1. ZnTi4O2 [#63]: r2SCAN V/N 12.3 Å³ per atom